Computed values

Zr2ZnN (space group P63/mmc, #194), slab: large / RPBE / OH adsorption energy using the revised PBE functional of Hammer, Hansen and Nørskov: -2.153 eV
Pd5Te2(3 1 -1) slab (space group C2/m, #12), slab: large / RPBE / OH adsorption energy using the revised PBE functional of Hammer, Hansen and Nørskov: 0.80 eV